crystal & space group & case & theory & result \\
\hline
Sr3ZnIrO6 & C2/c & XPS Zn 2p signal, reference: zinc, in space group 194 & r²SCAN & initial state part of the shift -2.31 eV \\
C6H11N9O10 & P21 & O 1s core level, reference: IrO2, in space group 136 & r²SCAN & initial state part of the shift -1.64 eV; screening part of the shift 2.72 eV \\